First-principles data

compound & symmetry & case & method & remark & result \\
\hline
Y6O5F8 & P2_12_12 & - & r²SCAN & - & E_f -4.26 eV atom⁻¹ \\
CuGa2AsTe2 & I-4m2 & V_Cu center, optimal growth conditions for forming the defect & r2SCAN+rVV10 with HSE06 band edges & - & formation energy ΔE_f with the Fermi level at the center of the bandgap -0.19 eV \\
Zn2SSe & I-42d & - & Stillinger-Weber (force field) & - & volume 21.5 Å³/atom \\
Sc4Ni2Rh & R-3m & - & r²SCAN & - & ε′(633 nm) -1.3; ε″(633 nm) 12 \\
RbAgHfSeS2 & P2_1/m & - & r2SCAN+rVV10 & - & number of 4p electrons per rubidium atom in filled states 6.0; normalized first moment of the occupied Rb 4p projected density of states about the VBM -10.87 eV; number of 4d electrons per silver atom in filled states 9.8; normalized first moment of the occupied Ag 4d projected density of states about the VBM -4.01 eV; number of 5d electrons per hafnium atom in filled states 2.6; number of 4p electrons per selenium atom in filled states 4.7 \\
SrAlGeF & P4/nmm & at a temperature of 300 K & r²SCAN & - & median mean free path of heat-carrying phonons 15 nm; median v_g of heat-carrying phonons 2.3 km s⁻¹; κ-weighted median phonon relaxation time 7.4 ps \\
ScHfPtZn & F-43m & - & r²SCAN & - & shear modulus of elasticity 42.2 GPa; modulus of elasticity 115 GPa; Poisson's ratio 0.36; ρ 11.1 g/cm^3; incompressibility K 136 GPa; A^U 0.55 \\
CaYPd5Ge2 & P4/mmm & - & r²SCAN & - & average Ca Bader charge 1.35 e; average Y Bader charge 1.85 e; average Pd Bader charge -0.60 e; average Ge Bader charge -0.11 e \\
BaSn2O3 & C2/c & - & r²SCAN & - & total (electronic + ionic) dielectric constant 18.3 \\
a-Ba0.6Al0.4O0.73N0.31/GaN stack & - & - & r2SCAN with hybrid band edges & a learned potential made the glass & valence-band offset ΔE_v (barrier for holes) -0.75 eV \\
Ba2CaB2Se4S2 & P-1 & - & HISS & - & reciprocal of the direction-averaged inverse hole effective mass 0.629 m₀; highest zone-center phonon frequency of the computed cell 864.6 cm^-1; energy relative to the composition-weighted average of Ba2CaB2S6 and Ba2CaB2Se6 in their C2/m forms 1.131 meV/atom \\
Ru6Pt & C2/m & - & PET-OMAD-S (machine-learned potential) & - & minimum optical phonon frequency ω_min at the Γ point (imaginary modes negative) 112.1 cm^-1 \\